Simulation summary

crystal; space group; method; result
LiY3Si2O8F2; C2/c; r2SCAN meta-GGA; "electric field gradient V_zz at Li 0.27 ×10²¹ V/m²; Li quadrupolar asymmetry parameter η_Q 0.09; magnitude of the Li quadrupole coupling constant 0.264 MHz; highest-frequency Li NQR line 0.132 MHz; electric field gradient V_zz at Si 2.38 ×10²¹ V/m²; Si quadrupolar asymmetry parameter η_Q 0.44"
K2Cu2(SeO3)3; C2/m; r²SCAN+U; "theoretical density 4.21 g/cm^3; energy above the convex hull of competing phases 0 meV atom⁻¹"